Simulation summary

According to HSE06, Cr(SO₄)₂Br in C2/m has a largest unsigned sphere-projected magnetic moment among chromium sites of 2.40 Bohr magnetons, a largest unsigned sphere-projected magnetic moment among bromine sites of 1.29 Bohr magnetons and a largest unsigned sphere-projected magnetic moment among oxygen sites of 0.14 Bohr magnetons.

According to HSE06, Sr₃CoRu₂O₉ in P3̄m1 has a largest unsigned sphere-projected magnetic moment among cobalt sites of 2.64 Bohr magnetons, a largest unsigned sphere-projected magnetic moment among ruthenium sites of 1.56 Bohr magnetons and a largest unsigned sphere-projected magnetic moment among oxygen sites of 0.18 Bohr magnetons.

According to HSE06, FeTaO₄ in P2/c has a largest unsigned sphere-projected magnetic moment among iron sites of 4.06 Bohr magnetons and a largest unsigned sphere-projected magnetic moment among oxygen sites of 0.15 Bohr magnetons. Experimentally, FeTaO4 (P42/mnm) has an ordered moment of 2.96 μB (for Fe, 77 K).

According to HSE06, KMnAs₂O₇ in P1̄ has a largest unsigned sphere-projected magnetic moment among manganese sites of 3.35 Bohr magnetons.

At the HSE06 level, CrTiSnO₆ in P4₂nm shows a largest unsigned sphere-projected magnetic moment among chromium sites of 1.74 Bohr magnetons.

According to HSE06, spinel CdCr2O4 in Fd-3m has a largest unsigned sphere-projected magnetic moment among chromium sites of 2.51 Bohr magnetons.

At the HSE06 level, Na₂MnInCl₆ in R3 shows a largest unsigned sphere-projected magnetic moment among manganese sites of 4.44 Bohr magnetons and a largest unsigned sphere-projected magnetic moment among indium sites of 0.31 Bohr magnetons.

At the HSE06 level, C₆H₁₀CuN₂O₆S in P1̄ shows a largest unsigned sphere-projected magnetic moment among copper sites of 0.76 Bohr magnetons.